DFT results

| Formula | Symmetry | System | Method | Result |
|---|---|---|---|---|
| 4H-silicon carbide | - | interstitial fluorine, defect formation energy minimized over growth conditions | r2SCAN with HSE06 band edges | formation energy in the +1 charge state with the Fermi level at the valence band maximum 4.75 eV; formation energy in the -1 charge state with the Fermi level at the valence band maximum 6.74 eV |
| Ba3Ce2O5Cl2 | I4/mmm | - | r2SCAN+U | effective mass of electrons 0.91 m_e |